Within SevenNet-0 (machine-learned potential), FPdSe2 in C2221 is found to have a unit-cell volume (16 atoms) of 301.7 Å³.
Within TM, KFeO6Cl in P312 is found to have a unit-cell volume of 114.8 Å³ and a number of atoms in the cell of 9.
Ba3Fe2Se9Sr in P3m1 was studied in HSE12s (remark: not the ground state), where its unit-cell volume (Z = 1) equals 445.7 Å³.
GaKTe2 in I-42d was studied in DFT-PBEsol, where its unit-cell volume equals 562.9 Å³ and its number of formula units Z equals 4.
Co2O7Si2 in P-31m was studied in DFT-r2SCAN, where its unit-cell volume (11 atoms) equals 121.7 Å³ and its volume per atom equals 11.06 Å³.
Within PET-OMat-S (machine-learned potential), SrPdMnSi2 in F222 is found to have a unit-cell volume (Z = 4) of 354.7 Å³ and a volume per atom of 17.74 Å³.
cerussite (PbCO3) in Pnma was studied in vdW-DF3-opt2, where its unit-cell volume equals 269.2 Å³, its number of atoms in the cell equals 20 and its volume per atom equals 13.46 Å³.
KLaS2 in R-3m was studied in r2SCAN+D3(BJ), where its unit-cell volume (hexagonal axes, 12 atoms) equals 343.1 Å³ and its volume per atom equals 28.59 Å³.
Within DFT-r2SCAN, CsTa28Nb16Bi8 in Cmmm is found to have a unit-cell volume (106 atoms) of 2237 Å³.
Within DFT-r2SCAN, Hf3Ir3Ti2 in P63/mcm is found to have a unit-cell volume of 279.4 Å³, a number of formula units Z of 2 and a volume per atom of 17.46 Å³.
Within DFT-r2SCAN, B3W4 in C2/m is found to have a unit-cell volume of 161.0 Å³, a number of formula units Z of 2 and a volume per atom of 11.50 Å³.
AgBaCd2Zn in Fmm2 was studied in DFT-HSE06, where its unit-cell volume (Z = 4) equals 530.0 Å³ and its volume per atom equals 26.50 Å³.
Within DFT-r2SCAN, AlGa4P2As3 in Cm is found to have a unit-cell volume of 434.9 Å³ and a number of formula units Z of 2.
Within r2SCAN+rVV10, BiInO4 in Cmmm is found to have a unit-cell volume (12 atoms) of 159.1 Å³.
Within DFT-r2SCAN, BBaF2GaO3 in P63/m is found to have a unit-cell volume (Z = 2) of 198.7 Å³.
Within DFT-r2SCAN, Al8PtY2 in P4/mmm is found to have a unit-cell volume (Z = 1) of 204.3 Å³.
Within DFT-r2SCAN, AgS2Y in P212121 is found to have a unit-cell volume of 355.5 Å³ and a number of formula units Z of 4.
PtCu3 in Pm-3m was studied in DFT-PBEsol, where its unit-cell volume equals 49.23 Å³ and its number of atoms in the cell equals 4.
AgBBe3Se5 in P1 was studied in HSEsol, where its unit-cell volume equals 175.1 Å³, its number of formula units Z equals 1 and its volume per atom equals 17.51 Å³.
CeLi2N2 in P-3m1 was studied in DFT-PBEsol, where its unit-cell volume equals 59.18 Å³, its number of formula units Z equals 1 and its volume per atom equals 11.84 Å³.
F6RbRu in R-3m was studied in DFT-r2SCAN, where its unit-cell volume (hexagonal axes, 24 atoms) equals 384.7 Å³.
Within DFT-r2SCAN, 1:2 ordered perovskite Ba3MgNb2O9 is found to have a unit-cell volume (15 atoms) of 205.7 Å³.
Within DFT-PBEsol, CFKO3Sr in P-6m2 is found to have a unit-cell volume of 111.5 Å³ and a number of formula units Z of 1.
Co4NbTi in Pmma was studied in DFT-PBEsol, where its unit-cell volume equals 143.2 Å³, its number of formula units Z equals 2 and its volume per atom equals 11.93 Å³.